langasite-type BTGS | r2SCAN | mh* (ab plane): 18 m₀ | hole effective mass along the c axis: 2.3 m₀
Mo2OCl8 in C2/m | r²SCAN+U+rVV10 | effective mass of holes at 4° to the ab-plane normal: 2.1 m₀ | hole effective mass along [010]: 2.7 m₀ | effective mass of holes at 4° to the a-axis: 5.5 m₀